Simulation summary

r2SCAN meta-GGA gives Sc₂WC₃ (Pbam, No. 55) a density of states at the Fermi level of 0.34 per eV per atom.